Simulation summary

Hg2BeTe3 (Cmc21), (100) surface / band alignment in G0W0 (on r2SCAN's bands) / surface G₀W₀ ionisation potential (IP) 5.77 eV / E_vac − E_CBM (G0W0, most stable face) 4.43 eV